Task: estimate the r2SCAN result for ordered Hf$_{1.5}$Ti$_{0.5}$N (Amm2, no. 38).
Answer: formation energy per atom -1.35 eV per atom

Q: What does r2SCAN+rVV10 with HSE06 band edges give for a missing Sb atom in SbSiTe₃ (R-3) (defect formation energy minimized over growth conditions) (remark: From another starting structure this defect rearranged the whole cell, so a lower form exists, its energies are upper limits, and its levels may be wrong)?
A: The formation energy E$_f$ of the defect with charge 0 for a Fermi level at the top of the valence band is 0.95 eV, the formation energy E$_f$ of the defect with charge -1 for a Fermi level at the top of the valence band is 0.96 eV, the formation energy E$_f$ of the defect with charge -2 for a Fermi level at the top of the valence band is 1.01 eV and the formation energy E$_f$ of the defect with charge -3 for a Fermi level at the top of the valence band is 1.12 eV.

Task: estimate the r2SCAN result for Mn5Ga3 (Cmmm).
Answer: per-atom electron population of the occupied Mn(3d) states 5.7, band center ε_3d − E$_F$ of occupied Mn states -2.63 eV, per-atom electron population of the occupied Ga(4s) states 1.2, band center ε_4s − E$_F$ of occupied Ga states -7.06 eV, per-atom electron population of the occupied Ga(4p) states 2.7 and band center ε_4p − E$_F$ of occupied Ga states -3.54 eV

Task: estimate the PET-MAD-S 1.6 (machine-learned potential) result for ordered In$_{0.25}$Ga$_{0.75}$As$_{0.5}$Sb$_{0.5}$ (Fmm2, no. 42).
Answer: average volume per atom 27.1 A^3/atom

Task: estimate the PBEsol result for the (100) facet of Fe$_5$Rh (C2/m, no. 12) (4.3 Å film).
Answer: E$_{surf}$ 2.87 J m⁻²

Task: estimate the r2SCAN+U result for CaV(CO$_3$)$_2$ (R$\bar{3}$, no. 148).
Answer: K$_0$ 101 GPa

Q: What does LDA give for Mg$_2$CdO$_3$ (P$\bar{3}$m1, no. 164) (at 4 GPa)?
A: The theoretical minimum direct band gap is 2.478 eV.

Q: What does r2SCAN give for Nd$_5$Ni$_6$In$_{11}$ (Cmmm, no. 65)?
A: The formation energy per atom is -0.50 eV per atom.

Q: What does r2SCAN give for a pair made of a Sr-on-Hf substitution and a vacancy on the O sublattice (Sr$_{\mathrm{Hf}}$–V$_{\mathrm{O}}$) in m-HfO$_2$?
A: The lowest total energy found for defects 3.57 Å apart minus that of the nearest pair in the 0 charge state is 1.00 eV, the lowest total energy found for defects 3.73 Å apart minus that of the nearest pair in the 0 charge state is 1.38 eV, the lowest total energy found for defects 3.92 Å apart minus that of the nearest pair in the 0 charge state is 1.16 eV, the lowest total energy found for defects 4.28 Å apart minus that of the nearest pair in the 0 charge state is 1.33 eV, the lowest total energy found for defects 4.52 Å apart minus that of the nearest pair in the 0 charge state is 1.27 eV and the lowest total energy found for defects 4.77 Å apart minus that of the nearest pair in the 0 charge state is 1.14 eV.

Task: estimate the r2SCAN result for Sc5Ru4Al (P4/mmm).
Answer: ε$_2$^inter(0.5 eV) 56, ε$_2$^inter(0.75 eV) 21, ε$_2$^inter(1 eV) 8.9, ε$_2$^inter(1.25 eV) 5.7, ε$_2$^inter(1.5 eV) 9.9 and ε$_2$^inter(2 eV) 13

Task: estimate the r2SCAN result for V$_3$Fe$_5$ (Im$\bar{3}$m, no. 229).
Answer: reflection dip wavelength λ$_{dip}$ 510 nm and reflectance at the dip 50 %

Q: What does r2SCAN give for Sc$_2$HfFe$_9$ (R$\bar{3}$m, no. 166)?
A: The log-log slope of magnetic moment versus volume is 0.87 and the bulk modulus is 132 GPa.

Task: estimate the r2SCAN+rVV10 with HSE06 band edges result for an As-on-Se substitution (As$_{\mathrm{Se}}$) in Sb$_4$(P$_2$Se$_6$)$_3$ (P2$_1$/c, no. 14) (site 4e at 0.16 0.65 0.11, in the growth that favours it most).
Answer: formation energy E$_f$ of the defect with charge +1 for a Fermi level at the top of the valence band 0.28 eV, formation energy E$_f$ of the defect with charge 0 for a Fermi level at the top of the valence band 1.06 eV and formation energy E$_f$ of the defect with charge -1 for a Fermi level at the top of the valence band 1.60 eV

Task: estimate the r2SCAN result for KCu$_2$VS$_4$ (Ama2, no. 40).
Answer: max. EO coefficient r$_{ij}$ 2.25 pm/V, largest product of the cubed refractive index and the Pockels coefficient 31.0 pm/V and highest n³r normalized by the relative permittivity in the field direction 3.46 pm/V

Task: estimate the r2SCAN result for Ca$_3$Au$_2$Bi (P$\bar{3}$m1, no. 164).
Answer: distance between the nearest calcium and gold atoms 2.96 Å and distance between the nearest calcium and bismuth atoms 3.23 Å

Q: What does r2SCAN with HSE06 band edges give for a native O interstitial (O$_{\mathrm{i}}$) in BaIn$_2$O$_4$ (P2$_1$/c, no. 14) (in the growth that favours it most) (remark: further charges may be stable)?
A: The defect formation energy with E$_F$ halfway between the VBM and CBM is 1.71 eV.

Task: estimate the r2SCAN result for Cu$_2$FeSnS$_4$ (I$\bar{4}$2m, no. 121).
Answer: V$_{zz}$ at the Sn nucleus 1.19 ×10²¹ V/m², Sn-site field-gradient asymmetry parameter 0.11, V$_{zz}$ at the S nucleus 10.5 ×10²¹ V/m², S-site field-gradient asymmetry parameter 0.00, abs(C$_Q$) for S 17.6 MHz and highest S NQR frequency 8.82 MHz

Q: What does r2SCAN+rVV10 give for Cs$_4$V$_2$O$_3$S$_4$ (Pnma, no. 62)?
A: The conduction-band effective mass is 7.90 m_e.

Q: What does PBEsol give for In$_3$B$_2$As$_5$ (I$\bar{4}$m2, no. 119)?
A: The Debye temperature from elastic constants is 289.8 K.

Q: What does r2SCAN+SOC give for AgIn$_2$AsTe$_2$ (I$\bar{4}$m2, no. 119) (remark: The undoped crystal's own electrons and holes change the coefficient by 10 μV/K or more up to 10¹⁹ per cm³ at 300 K, up to 10¹⁹ at 600 K and up to 10²⁰ at 900 K, and the second set's often at heavier doping and lower temperature too. Those values, of which some even have their sign reversed, hang on the gap, and on giving electrons and holes the same relaxation time. r2SCAN usually makes a gap too narrow. HSE06 gives these bands a gap of 0.34 eV)?
A: The intrinsic Seebeck coefficient along the a axis at 300 K is -87 μV/K, the intrinsic Seebeck coefficient along the a axis at 600 K is -69 μV/K, the intrinsic Seebeck coefficient along the a axis at 900 K is -56 μV/K, the Seebeck tensor component S$_{cc}$ at 600 K without doping is -92 μV/K and the Seebeck tensor component S$_{cc}$ at 900 K without doping is -99 μV/K.

Q: What does r2SCAN give for the (010) facet of Bi$_3$TaO$_7$ (C222$_1$, no. 20) (O (out of 4 O) termination above 2 Bi, 3 O (out of 4 O) and 2 O)?
A: The E$_{surf}$ is 0.47 J m⁻².

Task: estimate the r2SCAN+rVV10 result for CaEuAu$_2$Sb$_2$ (P3m1, no. 156).
Answer: average volume per atom 25.4 A^3/atom

Task: estimate the PBE0 result for a pair made of a Si-on-Y substitution and a Zr-on-Y substitution (Si$_{\mathrm{Y}}$–Zr$_{\mathrm{Y}}$) in cubic Y$_2$O$_3$ (Ia$\bar{3}$, no. 206).
Answer: triple donor level (2+/3+) above E$_v$ 0.90 eV, transition level (0/2+) above E$_v$ 4.73 eV, acceptor level (1−/0) above E$_v$ 5.46 eV and double acceptor level (2−/1−) above E$_v$ 5.87 eV

Task: estimate the r2SCAN+rVV10 result for ordered Rb$_{0.5}$Li$_{0.5}$CuCl$_2$ (I222, no. 23).
Answer: electron effective mass m$_e$* along the a direction 0.54 m_e, effective electron mass in the b direction 0.59 m_e and electron effective mass along [001] 0.88 m_e